Computed values

At the r2SCANh level, neodymium niobate in P2/c, no. 13 shows an enthalpy of formation of -3.42 eV atom⁻¹.
According to MACE-MPA-0 (machine-learned potential), ullmannite-type PdSbSe has an enthalpy of formation of -0.42 eV atom⁻¹.
According to DFT (r2SCAN), CoRu4Ir in Amm2 has an enthalpy of formation of 0.05 eV atom⁻¹.
According to DFT (r2SCAN), Au3InSn3 in R-3 has an enthalpy of formation of -0.06 eV atom⁻¹.
According to DFT (r2SCAN), Zn2Ir3Y in P6/mmm, no. 191 has an enthalpy of formation of -0.46 eV atom⁻¹.
At the r2SCAN+U level, Fe2NiSiO6 in P-1, no. 2 shows an enthalpy of formation of -2.02 eV atom⁻¹.
According to DFT (r2SCAN), AuAl4Si in P4/mmm has an enthalpy of formation of -0.18 eV atom⁻¹.
At the DFT (r2SCAN) level, Y2B5 in P21/c, no. 14 shows an enthalpy of formation of -0.67 eV atom⁻¹.